Hg2CdSSe2 (Cmc2_1, no. 36) was studied in N12, where its cell volume V equals 669.9 Å³ and its number of atoms in the cell equals 24.
Cd4Ir5Hf (P4/mmm, no. 123) was studied in OFR2, where its conventional cell volume equals 164.6 Å³ and its number of atoms in the cell equals 10.